Task: estimate the AM05 result for VZr₂NbO₈ [I4̄] (remark: another spin order may be lower).
Answer: total magnetic moment 2.00 μB per formula unit

Task: estimate the r2SCAN result for La₂Rh₄SnSb₃ [P4̄m2] (remark: the magnetic order is undecided).
Answer: total magnetic moment 0.82 μB per formula unit

Task: estimate the PBEsol result for hexagonal ZrO.
Answer: total magnetic moment 0.00 μB per formula unit

Task: estimate the r²SCAN+U result for Ag₃CoCl₂F₆ [P1̄].
Answer: total magnetic moment 0.00 μB per formula unit

Task: estimate the PBEsol result for Ru₂Co₃Ni₃ [P4̄m2] (remark: another spin order may be lower).
Answer: total magnetic moment 5.54 μB per formula unit

Q: What does r2SCAN give for hexagonal perovskite Ba₃MgSb₂O₉?
A: The total magnetic moment is 0.00 μB per formula unit.

Task: estimate the r2SCAN result for CsNiPd₃Te₂ [Amm2].
Answer: total magnetic moment 0.00 μB per formula unit

Q: What does r²SCAN+U give for MnO₂ [Cmcm]?
A: The total magnetic moment is 0.00 μB per formula unit.